Simulation summary

[DFT-r2SCAN] Zr6FeAl2 (P-62m): H2 mass uptake (step 1) = 0.43 %
[DFT-r2SCAN] Zr5ZnGe3 (P6_3/mcm): H2 mass uptake (step 1) = 0.20 %